UO3 [Cmcm] by r²SCAN+rVV10 => formation energy -3.14 eV per atom [lab value: UO3 (phase not stated): formation enthalpy -1221 kJ/mol, or -3.164 eV/atom (298 K)]
CdZn3Se3Te [R3m, No. 160] by r²SCAN+D3(BJ)-ATM (remark: doubtful: it includes the strain energy of another functional's geometry) => formation energy -0.72 eV per atom
BaRuAs [P4/nmm, No. 129] by AM05 (remark: doubtful: it relaxed to a cell whose proportions differ from the given one's by over 8%) => formation energy -0.65 eV per atom
Al2In2PAsSb2 [Fmm2, No. 42] by DFT (PBEsol) => formation energy -0.18 eV per atom